Within PET-OMat-S (machine-learned potential), RbRh3O6 (C2/m) is found to have a unit cell volume of 330.8 Å³ and a number of atoms in the cell of 20.
Within DFT (r2SCAN), Ni1 Ru7 (P$\bar{6}$m2) is found to have a conventional cell volume (Z = 1) of 105.9 Å³.
Within r2SCAN+U, CaNiSi$_2$O$_6$ clinopyroxene is found to have a unit-cell volume of 437.2 Å³ and a number of formula units Z of 4.
S3 Ti1 (P2$_1$/m) was studied in GFN1-xTB (tight binding) (remark: doubtful), where its unit-cell volume (8 atoms) equals 129.7 Å³.
Within BLYP, Ru1 Si2 Zr6 (P$\bar{6}$2m) is found to have a conventional cell volume of 185.7 Å³ and a number of formula units Z of 1.
Within MACE-MPA-0 (machine-learned potential), Co5 Ga4 Mn1 (P4/mmm) is found to have a volume of the conventional unit cell of 119.5 Å³ and a number of atoms in the cell of 10.
Within DFT (PBEsol), Br1 Cd1 Cs2 (Cmcm) (remark: doubtful: two programs disagree under PBEsol) is found to have a unit cell volume of 796.5 Å³ and a number of atoms in the cell of 16.
Au1 Ga16 Se16 Sr7 Te16 (P2) was studied in DFT (r2SCAN), where its unit cell volume (Z = 1) equals 1706 Å³.
Within r2SCAN+rVV10, Br6 Cs2 Eu1 Na1 (Fm$\bar{3}$m) is found to have a volume of the conventional unit cell of 1445 Å³ and a number of atoms in the cell of 40.
Within DFT (r2SCAN), Ba1 Mo4 N5 (P4/mmm) is found to have a unit cell volume of 134.4 Å³ and a number of atoms in the cell of 10.
Within OFR2, Ge2 Pt2 Y1 (I4/mmm) is found to have a conventional cell volume of 182.5 Å³, a number of atoms in the cell of 10 and a volume per atom of 18.25 Å³.
Se1 Zn1 was studied in DFT (PBE), where its cell volume equals 188.8 Å³, its number of formula units Z equals 4 and its volume per atom equals 23.60 Å³.